compound  symmetry  functional  result
monoclinic CdHg₄Se₂STe₂  Cm  DFT-r2SCAN  volume of the conventional unit cell (20 atoms) 618.9 Å³; volume per atom 30.95 Å³
monoclinic hafnium germanate  P2₁/c  DFT-PBEsol  unit-cell volume 130.0 Å³; number of atoms in the cell 12
tetragonal LaNbO₃  P4/mbm  DFT-r2SCAN  conventional cell volume 132.7 Å³; number of atoms in the cell 10
orthorhombic NbW₂Mo  Cmm2  DFT-PBEsol  cell volume V 128.0 Å³; number of formula units Z 2; volume per atom 15.99 Å³